First-principles data

* orthorhombic Ba₃Ti₂ZrO₉ (barium titanium zirconium oxide) (space group Cmmm, no. 65): PBEsol conventional cell volume (30 atoms) 398.4 Å³, volume per atom 13.28 Å³
* monoclinic MnS₂ (manganese sulfide) (space group P2₁/c, no. 14): PBE conventional cell volume 164.2 Å³, number of atoms in the cell 12
* Pt4Si3Ge (space group Pm): PBEsol conventional cell volume (8 atoms) 121.8 Å³
* tetragonal Cs₂ZnSnTe₄ (cesium zinc tin telluride) (space group I-42m, no. 121): vdW-DF-C09 cell volume V 584.9 Å³, number of formula units Z 2
* CaMg2F6 (space group P-31m): HSE06 volume of the conventional unit cell (9 atoms) 113.7 Å³
* Li3LaCrN3 (space group P-31m): r2SCAN unit cell volume (16 atoms) 180.2 Å³
* NiZnAl4 (space group I41/amd): r2SCAN unit cell volume (Z = 4) 384.0 Å³, volume per atom 16.00 Å³
* monoclinic Cu₂In₂S₃Te (space group C2, no. 5): r2SCAN volume of the conventional unit cell 371.9 Å³, number of formula units Z 2
* cubic Sc-Zr-Ru-Rh compound ScZrRuRh (space group F-43m, no. 216): mBEEF unit cell volume (Z = 4) 270.3 Å³
* monoclinic Cr₂F₅ (chromium fluoride) (space group C2/c, no. 15): PET-OMat-S (machine-learned potential) cell volume (Z = 4) 383.7 Å³
* LaSc2AlN4 (space group Pmmm): SevenNet-0 (machine-learned potential) cell volume V (Z = 1) 99.17 Å³
* cubic Ga₄As₃Bi (space group P-43m, no. 215): GFN1-xTB (tight binding) volume of the unit cell (Z = 1) 218.7 Å³